DFT results

We ran r2SCAN on cadmium zinc oxide (Cd2Zn3O5) (C2) and found that its magnetic moment is 0.00 μB per formula unit.